Simulation summary

- Tl2Co3Se4 (Ibam): DFT-r2SCAN total spin moment 0.00 μB/formula unit
- Ni2 Sb1 Zn1 (Fm3̄m, No. 225): DFT-r2SCAN total magnetic moment 0.00 μB/formula unit
- Cu3 K3 Sb2 (R3̄m, No. 166): DFT-r2SCAN total spin moment 0.00 μB/formula unit
- Ag1 Au1 I6 Pb2 (Pm, No. 6): r2SCAN+rVV10 magnetic moment per formula unit 0.00 μB
- Mo1 Ni4 (R3̄m, No. 166): BEEF-vdW (remark: another spin order may be lower) magnetic moment 1.81 μB per formula unit
- Mn1 N2 Zn1 (P1, No. 1): DFT-r2SCAN net magnetisation 0.00 μB per formula unit
- Cu1 Li1 Sn2 Y2 (P3m1, No. 156): DFT-r2SCAN net moment 0.00 μB/formula unit
- Sc2SbS5 (C2): r2SCAN+rVV10 total spin moment 0.00 μB/formula unit
- Se4 Te4 V1 W3 (P3m1, No. 156): r2SCAN+rVV10 (remark: another spin order may be lower) magnetic moment 0.98 μB per formula unit
- C2 Hf2 P1 Ta1 (P6₃mc, No. 186): DFT-r2SCAN magnetic moment 0.00 μB per formula unit
- F9 Ni2 Rb3 (P6₃/mmc, No. 194): PBE+U (remark: another spin order may be lower) magnetic moment 6.01 μB per formula unit
- YScGa2 (Amm2): DFT-r2SCAN magnetic moment 0.39 μB/formula unit
- Ge2 Mg1 Na4 Se6 (C2, No. 5): DFT-r2SCAN net moment per formula unit 0.00 μB
- Co1 Mn1 (Pm3̄m, No. 221): LDA (VWN) net magnetic moment 3.99 μB/formula unit
- Bi1 In5 Se1 (P3̄m1, No. 164): r2SCAN+rVV10 net magnetisation 0.00 μB per formula unit
- O7 Pm2 Si2 (P2₁/c, No. 14): DFT-r2SCAN (remark: 4f moments left out) magnetic moment 0.00 μB/formula unit
- Ga1 Sb1 Si2 (Cc, No. 9): r2SCAN+rVV10 net moment per formula unit 0.00 μB
- Ba1 Mn1 Sn2 (I4/mmm, No. 139): DFT-PBEsol total spin moment 0.00 μB per formula unit
- L10 PtHg: DFT-r2SCAN total spin moment per formula unit 0.00 μB
- Cr2 O9 Ti2 Zn2 (P3̄c1, No. 165): DFT-r2SCAN net moment 0.00 μB/formula unit
- KCu₂(SO₄)₂(OH)·H₂O (Cm, No. 8): r2SCAN+rVV10 magnetic moment 0.00 μB/formula unit
- Mo3 O5 (C2/c, No. 15): r2SCAN+U total magnetic moment 0.00 μB per formula unit
- Bi1 Ra2 Te1 (C2/m, No. 12): r2SCAN+rVV10 magnetic moment 0.00 μB per formula unit
- Li2 O2 Pd1 (Immm, No. 71): r2SCANh total magnetic moment 0.00 μB per formula unit
- TbMnSi (P4/nmm): DFT-r2SCAN (remark: 4f moments left out) net moment per formula unit 0.00 μB
- Co2Ni9ZnO16 (P-4m2): PBE+U magnetic moment 0.00 μB per formula unit
- Cr1 Nb1 O6 Sn1 (P4₂nm, No. 102): DFT-r2SCAN net moment per formula unit 0.00 μB
- L10 NiFe: mBEEF total magnetic moment 3.45 μB per formula unit
- Fe2 I1 P1 (R3̄m, No. 166): DFT (LDA) (remark: another spin order may be lower) total magnetic moment 1.57 μB per formula unit
- Ru2WO6 (I41/amd): DFT-r2SCAN net moment 0.00 μB/formula unit
- Cu2 Ge1 O6 Zr1 (P1, No. 1): DFT-r2SCAN net moment 0.00 μB/formula unit
- Ag1 Cr4 Ni1 S8 (F4̄3m, No. 216): DFT-r2SCAN (remark: doubtful; another spin order may be lower) magnetic moment 9.06 μB per formula unit